According to r²SCAN+rVV10, La3AgSnSe7 (P6_3, hexagonal) has a valence-band separation Ev1 − Ev2 of 0.02 eV. At the DFT-PBEsol level, Ag on the Rh site (AgRh) (12-fold site) in YRh3P (I4mm, tetragonal) (1 out of 15) shows a density of states N(E) averaged over approximately EF ± 0.4 eV of 0.531 states/eV per atom. At the DFT-r2SCAN level, Ti2Al3 (P4/m, tetragonal) shows a ratio of absorption cross-section to particle volume for a small sphere suspended in water at wavelengths of 400 to 700 nm of 15 μm²/μm³ and a ratio of absorption cross-section to particle volume for a small sphere suspended in water at wavelengths of 700 to 1350 nm of 5.2 μm²/μm³. At the HSE06 + SOC level, n-type conduction in Ga4SnSb2Se (I-42m, tetragonal) shows a 600 K Seebeck coefficient when doped to 1e+18 carriers per cubic centimeter of -390 μV K⁻¹, a 600 K Seebeck coefficient when doped to 1e+19 carriers per cubic centimeter of -218 μV K⁻¹ and a 600 K Seebeck coefficient when doped to 1e+20 carriers per cubic centimeter of -94 μV K⁻¹. At the DFT-r2SCAN level, V2IrGe (P2_1/m, monoclinic) shows a Ge-site Vzz of 3.33 ×10²¹ V/m², a Ge quadrupolar asymmetry parameter ηQ of 0.27, an absolute value of eQV_zz/h at the germanium nucleus of 15.8 MHz and a highest-frequency Ge NQR line of 2.61 MHz. According to MACE-MPA-0 (machine-learned potential), K4TiVF10 (C2/m, monoclinic) has a lowest optical phonon frequency at Γ (imaginary shown as negative) of 52.72 cm⁻¹. At the r²SCAN+U level, an ilmenite nickel(II) titanate(0001) slab (R-3, rhombohedral) (Ni-terminated, with 3 O beneath, from the bulk band edges) shows a surface IP of 5.71 eV. At the DFT-r2SCAN level, B2 SmRh shows a plasma frequency of 4.04 eV, a square root of the mean-square Fermi velocity of 4.49 ×10⁵ m/s and a λ × ρ0 of 15.9 ×10⁻¹⁶ Ω m².